Simulation summary

We ran DFT-LDA on MnGaSe$_{2}$I (P2/m) (remark: not the ground state) and found that its cell volume is 122.1 Å³ and its number of formula units Z is 1.